r²SCAN predicts that orthorhombic Sr<sub>3</sub>Zn<sub>2</sub>In<sub>9</sub> (Immm, No. 71) has a states at the Fermi level per eV per atom of its element (Sr 4d) of 0.39, a states at the Fermi level per eV per atom of its element (Zn 3d) of 0.008, a states at the Fermi level per eV per atom of its element (In 5s) of 0.084 and a states at the Fermi level per eV per atom of its element (In 5p) of 0.28.

r²SCAN+rVV10 predicts that InF (P4/nmm) has a states at the Fermi level per eV per atom of its element (In 5s) of 0.058, a states at the Fermi level per eV per atom of its element (In 5p) of 0.070 and a states at the Fermi level per eV per atom of its element (F 2p) of 0.014.